{"compound": "hexagonal Y3Mg3RhCu2", "space_group": "#189", "method": "DFT (r2SCAN)", "4d-projected electron count per Y site in the occupied bands": 2.3, "yttrium 4d band centre (filled states only, Fermi level at zero) [eV]": -1.85, "4d-projected electron count per Rh site in the occupied bands": 8.8, "rhodium 4d band centre (filled states only, Fermi level at zero) [eV]": -2.29, "3d-projected electron count per Cu site in the occupied bands": 9.7, "copper 3d band centre (filled states only, Fermi level at zero) [eV]": -3.26}
{"compound": "tetragonal NpIr2Si2", "space_group": "#129", "method": "DFT (r2SCAN)", "3p-projected electron count per Si site in the occupied bands": 2.7, "silicon 3p band centre (filled states only, Fermi level at zero) [eV]": -4.26}
{"compound": "cubic Rb2LiInF6", "space_group": "#225", "method": "DFT (r2SCAN)", "4p-projected electron count per Rb site in the occupied bands": 5.9, "normalized first moment of the occupied Rb 4p projected density of states about the VBM [eV]": -6.37, "5s-projected electron count per In site in the occupied bands": 0.4, "normalized first moment of the occupied In 5s projected density of states about the VBM [eV]": -3.63, "5p-projected electron count per In site in the occupied bands": 0.6, "normalized first moment of the occupied In 5p projected density of states about the VBM [eV]": -2.25}
{"compound": "monoclinic La2VN3", "space_group": "#15", "method": "DFT (r2SCAN)", "2p-projected electron count per N site in the occupied bands": 4.0, "nitrogen 2p band centre (filled states only, Fermi level at zero) [eV]": -3.89}
{"compound": "tetragonal HfPd4Al5", "space_group": "#123", "method": "DFT (r2SCAN)", "5d-projected electron count per Hf site in the occupied bands": 3.2, "hafnium 5d band centre (filled states only, Fermi level at zero) [eV]": -1.90, "4d-projected electron count per Pd site in the occupied bands": 9.4, "palladium 4d band centre (filled states only, Fermi level at zero) [eV]": -4.11, "3p-projected electron count per Al site in the occupied bands": 2.2, "aluminum 3p band centre (filled states only, Fermi level at zero) [eV]": -4.02}
{"compound": "orthorhombic LaIr3Si2", "space_group": "#74", "method": "DFT (r2SCAN)", "5d-projected electron count per La site in the occupied bands": 2.2, "lanthanum 5d band centre (filled states only, Fermi level at zero) [eV]": -3.23, "4f-projected electron count per La site in the occupied bands": 0.2, "lanthanum 4f band centre (filled states only, Fermi level at zero) [eV]": -2.34, "5d-projected electron count per Ir site in the occupied bands": 8.1, "iridium 5d band centre (filled states only, Fermi level at zero) [eV]": -3.31}
{"compound": "orthorhombic LaAuCd2", "space_group": "#63", "method": "DFT (r2SCAN)", "5d-projected electron count per La site in the occupied bands": 2.6, "lanthanum 5d band centre (filled states only, Fermi level at zero) [eV]": -2.29, "4f-projected electron count per La site in the occupied bands": 0.2, "lanthanum 4f band centre (filled states only, Fermi level at zero) [eV]": -1.71, "5d-projected electron count per Au site in the occupied bands": 9.6, "gold 5d band centre (filled states only, Fermi level at zero) [eV]": -5.03}
{"compound": "rhombohedral Zr3Fe8Co", "space_group": "#160", "method": "DFT (r2SCAN)", "4d-projected electron count per Zr site in the occupied bands": 3.2, "zirconium 4d band centre (filled states only, Fermi level at zero) [eV]": -2.44, "3d-projected electron count per Fe site in the occupied bands": 6.8, "iron 3d band centre (filled states only, Fermi level at zero) [eV]": -2.54, "3d-projected electron count per Co site in the occupied bands": 7.7, "cobalt 3d band centre (filled states only, Fermi level at zero) [eV]": -2.63}